RuRh₅Pd₂ [I4/mmm] | r²SCAN | bulk resistivity times mean free path along the axis where the product is largest: 7.48 ×10⁻¹⁶ Ω m²
Rb₂NaLiZn₂O₄ [Cm] | AK13 | CBM effective mass: 0.51 mₑ
HfIrCu [Pnma] | r²SCAN | ρ(300 K) for 8 nm × 8 nm wire from r2SCAN: 29.1 uOhm cm
C₁₆H₁₂Ca₃N₂O₁₆ [P-1] | HSE06 | calculated min. direct gap: 4.31 eV | calculated energy gap including spin-orbit interaction: 4.28 eV
Sr₂NbMoO₆ [C2/m] | r2SCAN+U | C44: 52.5 GPa | C55: 101 GPa | C66: 45.8 GPa | C15: 20.9 GPa | C25: -30.2 GPa | C35: -18.6 GPa
K₄ZnP₂ [R-3m] | r2SCAN + spin-orbit coupling | Eg (r2SCAN+SOC): 1.39 eV
RhIrAsO₆ [P-31c] | r²SCAN | cell volume per atom: 10 Å³ per atom
LaTeSe₂O [P4/nmm] | r²SCAN | a-axis lattice constant: 4.151 Å | c: 13.88 Å | density: 6.116 g/cm3 | average nearest-neighbor distance: 2.570 Å
Mn₂CoO₆ [P-31m], two-dimensional (2D) nanosheet, 1 layer | r2SCAN+D3(BJ) | cleavage energy: 0.3 J/m^2
NaW2Si5P7 [P2/m] | r²SCAN | net magnetization: 0.0 μB/atom
ZnSb₂ [P4₁2₁2], temperature: 900, bands: hse06, carriers: electrons, doping: 19 | strained cells' levels (r2SCAN, without spin-orbit coupling) | electron deformation potential: 1.6 eV
CaZn₂In [Pmma] | r²SCAN | bulk resistivity times mean free path along the axis where the product is largest: 17.7 ×10⁻¹⁶ Ω m²